First-principles data

With PBEsol+DMFT, we obtain for FePt4Ni4 [I4/mmm] (-1.6% uniaxial strain along [100]) a largest lasting moment of a d shell in the paramagnet of 2.726 μB and a largest instantaneous moment of a d shell of 2.913 μB.
With PBEsol+DMFT, we obtain for Co1 Cs3 H6 [Fm-3m, cubic] a largest lasting moment of a d shell in the paramagnet of 0.029 μB and a largest instantaneous moment of a d shell of 1.172 μB.
Calculations on Ge substituting for In in Ni3InSnS2 [R-3m] (1 in 4) with PBEsol+DMFT yield a largest lasting moment of a d shell in the paramagnet of 0.080 μB and a largest instantaneous moment of a d shell of 0.990 μB.
With PBEsol+DMFT, we obtain for Cr1 Cu2 Ge1 Se4 [I-42m, tetragonal] (biaxial ε_∥ = +3%, (001) plane) a largest lasting moment of a d shell in the paramagnet of 4.315 μB and a largest instantaneous moment of a d shell of 4.401 μB.
With PBEsol+DMFT, we obtain for Ag1 Ni1 Rh1 W1 [P4mm, tetragonal] a largest lasting moment of a d shell in the paramagnet of 0.223 μB, a largest instantaneous moment of a d shell of 1.224 μB and a mass enhancement of the quasiparticles of 1.314.
With PBEsol+DMFT, we obtain for Co1 Fe1 Rh1 Si1 [F-43m, cubic] (uniaxial strain ε = +1% along [001]) a largest lasting moment of a d shell in the paramagnet of 2.685 μB and a largest instantaneous moment of a d shell of 2.850 μB.
With PBEsol+DMFT, we obtain for Y2Co6Al3B [P-6m2] a largest lasting moment of a d shell in the paramagnet of 0.288 μB, a largest instantaneous moment of a d shell of 1.421 μB and a mass enhancement of the quasiparticles of 1.517.
With PBEsol+DMFT, we obtain for Ba1 La1 Ni1 O6 Sb1 [Cm, monoclinic] a largest lasting moment of a d shell in the paramagnet of 1.870 μB and a largest instantaneous moment of a d shell of 1.907 μB.
With PBEsol+DMFT, we obtain for Co1 Ga1 Hf1 Rh1 [F-43m, cubic] a largest lasting moment of a d shell in the paramagnet of 0.539 μB, a largest instantaneous moment of a d shell of 1.471 μB and a mass enhancement of the quasiparticles of 1.714.
Calculations on Al1 Cr1 Cu2 O4 [C2/m, monoclinic] with PBEsol+DMFT yield a largest lasting moment of a d shell in the paramagnet of 2.880 μB and a largest instantaneous moment of a d shell of 3.035 μB.
With PBEsol+DMFT, we obtain for Au2 Co1 Cu1 Ge2 [C2/m, monoclinic] (using the CoAu2CuSn2 cell parameters) a largest lasting moment of a d shell in the paramagnet of 0.742 μB, a largest instantaneous moment of a d shell of 1.553 μB and a mass enhancement of the quasiparticles of 1.766.
With PBEsol+DMFT, we obtain for Cu2 Rh1 [C2/m, monoclinic] a largest lasting moment of a d shell in the paramagnet of 0.215 μB, a largest instantaneous moment of a d shell of 1.175 μB and a mass enhancement of the quasiparticles of 1.220.